## TlBa6Te2I3 in C2/m
r²SCAN+rVV10 results
volume of the unit cell: 1062 Å³
number of formula units Z: 2

## In₄PtYb in No. 63
DFT-r2SCAN results
cell volume V: 557.5 Å³
number of formula units Z: 4
volume per atom: 23.23 Å³